DFT results

formula & functional & remark & result \\
\hline
GeSbSe glass (atomic ratio Ge:Sb:Se = 31:12:57) & r2SCAN with HSE06's shift & a learned potential made the glass; this method failed a lab check: Tauc gap, between like materials & calculated optical band gap E_g from the Tauc plot 1.19 eV \\
Hf₁₇.₆La₇.₆Zr₆.₁Al₄.₇O₆₀.₁N₃.₈ glass & r2SCAN with HSE06's shift & a learned potential made the glass & calculated optical band gap E_g from the Tauc plot 4.444 eV; n(633 nm) 2.089 \\